First-principles data

With r2SCAN+rVV10 with HSE06 band edges, we obtain for the I4/m Ba2CaWO6(110)/I-42d AgAlSe2(101) heterojunction a VBO (Ba2CaWO6 − AgAlSe2) of -2.54 eV and a CBO (Ba2CaWO6 − AgAlSe2) of -0.61 eV.
With r2SCAN+rVV10 with HSE06 band edges, we obtain for the I-42d CuInTe2(110)/F-43m LuNiSb(110) heterojunction a VBO (CuInTe2 − LuNiSb) of -0.90 eV and a CBO (CuInTe2 − LuNiSb) of -0.41 eV.
With r2SCAN+rVV10 with HSE06 band edges, we obtain for the P42/mnm TiO2(101)/P63/mmc WS2(0001) heterojunction a VBO (TiO2 − WS2) of -1.73 eV and a CBO (TiO2 − WS2) of 0.139 eV.
Calculations on the I-42d CdSnP2(101)/I-42d CuInSe2(101) heterojunction, fit 2 with HSE06 (remark: this method missed its lab check) yield a VBO (CdSnP2 − CuInSe2) of 0.05 eV and a CBO (CdSnP2 − CuInSe2) of 0.52 eV.
With r2SCAN+rVV10 with HSE06 band edges, we obtain for Fm-3m Ar(110) on Pna21 CdP2(100) a VBO (Ar − CdP2) of -6.15 eV and a CBO (Ar − CdP2) of 2.14 eV.
With r2SCAN+rVV10 with HSE06 band edges, we obtain for P63cm YInO3(10-10) on Pn-3m Cu2O(110) a VBO (YInO3 − Cu2O) of -1.59 eV and a CBO (YInO3 − Cu2O) of 0.03 eV.
Calculations on Fm-3m SrF2(110) on C2/m Ga2O3(100) with r2SCAN+rVV10 with HSE06 band edges yield a VBO (SrF2 − Ga2O3) of -2.08 eV and a CBO (SrF2 − Ga2O3) of 2.82 eV.
With r2SCAN+rVV10 with HSE06 band edges, we obtain for Pm-3m CsPbCl3(110) on I-42d CuInSe2(110) a VBO (CsPbCl3 − CuInSe2) of -0.784 eV and a CBO (CsPbCl3 − CuInSe2) of 0.0269 eV.
Calculations on Fm-3m Mg2Sn(111) on I-4 InPS4(100) with r2SCAN+rVV10 with HSE06 band edges yield a VBO (Mg2Sn − InPS4) of 1.48 eV and a CBO (Mg2Sn − InPS4) of -1.94 eV.
With r2SCAN+rVV10 with HSE06 band edges, we obtain for C2/m As2Te3(001) on Pna21 CdP2(100) a VBO (As2Te3 − CdP2) of 0.25 eV and a CBO (As2Te3 − CdP2) of -1.20 eV.
With r2SCAN+rVV10 with HSE06 band edges, we obtain for the I4/m Ga2Te5(100)/Fm-3m CaF2(111) heterojunction a VBO (Ga2Te5 − CaF2) of 3.82 eV and a CBO (Ga2Te5 − CaF2) of -4.18 eV.
Calculations on the R-3c ZnCO3(10-14)/P21/c La2SiO5(10-1) heterojunction with r2SCAN+rVV10 with HSE06 band edges yield a VBO (ZnCO3 − La2SiO5) of -0.434 eV and a CBO (ZnCO3 − La2SiO5) of -0.837 eV.
With r2SCAN+rVV10 with HSE06 band edges, we obtain for the P2/c GdTaO4(010)/Pnma SrGd2O4(100) heterojunction (remark: 4f levels left out) a VBO (GdTaO4 − SrGd2O4) of -1.78 eV and a CBO (GdTaO4 − SrGd2O4) of -1.27 eV.
Calculations on the Pnma SrSnO3(010)/I-43m Li3NbO4(100) heterojunction with r2SCAN+rVV10 with HSE06 band edges yield a VBO (SrSnO3 − Li3NbO4) of 0.50 eV and a CBO (SrSnO3 − Li3NbO4) of -1.41 eV.
Calculations on the F-43m AlAs(110)/F-43m Li2AgSb(110) heterojunction with r2SCAN+rVV10 with HSE06 band edges yield a VBO (AlAs − Li2AgSb) of -1.55 eV and a CBO (AlAs − Li2AgSb) of -0.23 eV.
With r2SCAN+rVV10 with HSE06 band edges, we obtain for the Fdd2 Ba3P4(010)/R-3m NaErS2(0001) heterojunction (remark: 4f levels left out) a VBO (Ba3P4 − NaErS2) of 1.48 eV and a CBO (Ba3P4 − NaErS2) of -0.584 eV.
With r2SCAN+rVV10 with HSE06 band edges, we obtain for I41/a CaZnF4(101) on P63/mmc BN(0001) a VBO (CaZnF4 − BN) of -2.84 eV and a CBO (CaZnF4 − BN) of -0.533 eV.
Calculations on the F-43m HfPdSn(110)/Pnnm PtO2(010) heterojunction with r2SCAN+rVV10 with HSE06 band edges yield a VBO (HfPdSn − PtO2) of 1.05 eV and a CBO (HfPdSn − PtO2) of -0.479 eV.
Calculations on the Fm-3m LiI(100)/P42/mnm GeO2(100) heterojunction with r2SCAN+rVV10 with HSE06 band edges yield a VBO (LiI − GeO2) of 2.60 eV and a CBO (LiI − GeO2) of 3.82 eV.
With r2SCAN+rVV10 with HSE06 band edges, we obtain for the P42/n Ag4SiO4(111)/R-3m CdCN2(01-12) heterojunction a VBO (Ag4SiO4 − CdCN2) of -0.552 eV and a CBO (Ag4SiO4 − CdCN2) of -2.35 eV.
With r2SCAN+rVV10 with HSE06 band edges, we obtain for the Fm-3m RbBr(110)/F-43m SiGe(110) heterojunction a VBO (RbBr − SiGe) of -3.49 eV and a CBO (RbBr − SiGe) of 0.86 eV.
With r2SCAN+rVV10 with HSE06 band edges, we obtain for Fm-3m LiBr(100) on I41/amd In2S3(001) a VBO (LiBr − In2S3) of -0.570 eV and a CBO (LiBr − In2S3) of 3.63 eV.
Calculations on F-43m TiCoSb(110) on Fd-3m Ge(100), fit 2 with r2SCAN+rVV10 with HSE06 band edges yield a VBO (TiCoSb − Ge) of -0.839 eV and a CBO (TiCoSb − Ge) of -0.110 eV.
With r2SCAN+rVV10 with HSE06 band edges, we obtain for the F-43m DyNiSb(100)/P63mc BeO(11-20) heterojunction (remark: 4f levels left out) a VBO (DyNiSb − BeO) of 5.20 eV and a CBO (DyNiSb − BeO) of -3.96 eV.